First-principles data

When C10H18N8NiO2 [P-1] is calculated with r²SCAN+rVV10 shifted to the HSE06 gap, the static refractive index n(0) is 1.81, the ε_∞ is 3.28, the refractive index n (λ = 589 nm) is 1.88, the long-wavelength birefringence is 0.428, the birefringence Δn at 589 nm is 0.529 and the ν_d is 11.
We ran r²SCAN shifted to the HSE06 gap on lithium gallium hydride (LiGaH4) [Cmcm] and found that its static refractive index n(0) is 1.74, its ε_∞ is 3.01, its refractive index n (λ = 589 nm) is 1.77, its long-wavelength birefringence is 0.037, its birefringence Δn at 589 nm is 0.041 and its ν_d is 29.